Ac2MgCd3Al4 (C222) by DFT-PBEsol -> total spin moment per formula unit 0.00 μB
CdCl2-type cobalt(II) chloride (R-3m) by PBE+U -> net moment per formula unit 3.0 μB
Mo2IrO6 (P-3m1) by DFT (LDA) (remark: not the ground state) -> total magnetic moment per formula unit 3.49 μB
CrMn4In (P63mc) by DFT-PBE (remark: another spin order may be lower) -> total magnetic moment 0.70 μB/formula unit
Y2RhAg (P4/mmm) by DFT (r2SCAN) -> magnetic moment per formula unit 0.00 μB
Ti2NiGe2 (P63/mmc) by DFT (r2SCAN) -> total spin moment per formula unit 0.00 μB
Ge2SeS (P21/m) by r2SCAN+rVV10 -> magnetic moment 0.00 μB/formula unit
MnAs (Pnma) by DFT (LDA) -> magnetic moment 1.74 μB per formula unit